{"formula": "Zr3TiV2Ge4", "sg": "Amm2", "xc": "r2SCAN meta-GGA", "unit cell volume [Å³]": 342.8, "number of formula units Z": 2}
{"formula": "rhombohedral RuCoNiPdSi8", "sg": "#160", "xc": "PET-OMat-S (machine-learned potential)", "cell volume (hexagonal axes, 36 atoms) [Å³]": 516.2}
{"formula": "trigonal Zr3WMo2N6", "sg": "#156", "xc": "r2SCAN meta-GGA", "conventional cell volume [Å³]": 134.3, "number of formula units Z": 1}
{"formula": "orthorhombic ScNb2O2N3", "sg": "#63", "xc": "r2SCAN meta-GGA", "conventional cell volume [Å³]": 416.0, "number of atoms in the cell": 32}